DFT results

CrS8Zr3 [R-3m], T = 300 K; r2SCAN+rVV10; frequency below which heat is carried (50%) 35 cm-1; frequency below which heat is carried (90%) 104 cm-1
SrTe3O8 [P42/m], O vacancy, site 8k at 0.19 0.59 0.19; DD-RSH-CAM; transition level above valence band (+2/0) 1.99 eV; transition level below conduction band (+2/0) 2.55 eV
iron mononitride(21-30) surface [P63mc]; r2SCAN meta-GGA; surface energy 1.69 J/m2
MgCd2ZnTe4 [I-4]; DFT (PBEsol); elastic Debye temperature 177.6 K
BaCa2F7 [C2/m]; r2SCAN meta-GGA; quadrupole coupling size (Ca) 1.60 MHz; highest NQR line (Ca) 0.339 MHz
As2GaS3Sc6 [C2/m]; r2SCAN meta-GGA; absorption of a small sphere in water (400 to 700 nm) 19 μm²/μm³; absorption of a small sphere in water (700 to 1350 nm) 9.4 μm²/μm³
Al2Au3Cu3 [Immm]; r2SCAN meta-GGA; electrons per atom (filled shells, Cu 3d) 9.8; band centre from the Fermi level (filled shells, Cu 3d) -2.91 eV; electrons per atom (filled shells, Au 5d) 9.6; band centre from the Fermi level (filled shells, Au 5d) -5.52 eV; electrons per atom (filled shells, Al 3p) 2.5; band centre from the Fermi level (filled shells, Al 3p) -4.63 eV
(C6H8N4)Cl2 [C2/m]; r2SCAN+rVV10; bulk over shear modulus 2.74; longitudinal sound speed 3.84 km/s; transverse sound speed 1.90 km/s; mean sound speed 2.13 km/s; Debye temperature 286 K; minimum lattice thermal conductivity 0.86 W/(m K)
Ca2NiO6Ti [R-3], T = 300 K; r2SCAN+U; frequency below which heat is carried (50%) 177 cm-1; frequency below which heat is carried (90%) 383 cm-1
LaY2TaO7 [Cmcm]; r2SCAN meta-GGA; rms displacement at 298 K (La, a) 0.087 Å; rms displacement at 298 K (La, b) 0.066 Å; rms displacement at 298 K (La, c) 0.057 Å; rms displacement at 298 K (Y, a) 0.060 Å; rms displacement at 298 K (Y, b) 0.066 Å; rms displacement at 298 K (Y, c) 0.071 Å
CdF5K2Rb [Immm]; r2SCAN meta-GGA; quadrupole coupling size (K) 3.14 MHz; highest NQR line (K) 1.62 MHz; field gradient Vzz (Cd) 1.86 ×10²¹ V/m²; field gradient's asymmetry (Cd) 0.69
DyMo6S8 [R-3]; r2SCAN meta-GGA; states at the Fermi level 0.37 per eV per atom